DFT results

[r2SCAN+rVV10 with HSE06 band edges] Im3̄m Li(110)/P2/c ZnWO₄(010) (remark: this method failed a lab check: a barrier's change between two metals on one substrate): electron Schottky barrier = 0.350 eV, hole Schottky barrier = 4.00 eV
[r2SCAN with HSE06 band edges] V2AlC on β-Ga2O3(001) (remark: this method failed its lab check): electron Schottky barrier = 0.02 eV, hole Schottky barrier = 4.17 eV
[r2SCAN with HSE06 band edges] Au/GaAs(100) (remark: this method failed a lab check: a barrier's change between two contacts on one III–V crystal; this method failed a lab check: a barrier's change between two nitrides or other such compounds on Si or Ge): electron Schottky barrier = 0.76 eV, hole Schottky barrier = 0.47 eV; vs measured: Au on GaAs: Schottky barrier for electrons 0.9 eV (n-type, approximate value), Schottky barrier for holes 0.42 eV (300 K, vacuum cleaved, photoresponse)
[r2SCAN+rVV10 with HSE06 band edges] Ru(0001)/PbWO₄(101) stack: electron Schottky barrier = 1.66 eV